Computed values

[r2SCAN+rVV10] tungsten cobalt boride WCoB (Pnma, orthorhombic): volume of the conventional unit cell = 120.2 Å³, number of atoms in the cell = 12, volume per atom = 10.02 Å³